Computed values

According to DFT (r2SCAN), Na13Y3C2P2 in P4/mmm has an energy of formation of -0.36 eV/atom.
At the r2SCAN+U level, the strontium cobalt iron oxide Sr5Co2Fe2O11 in I4/mmm, no. 139 shows an energy of formation of -2.31 eV/atom.